First-principles data

C3H20N4O10 (Fmm2) | rVV10 | formation energy per atom -0.90 eV per atom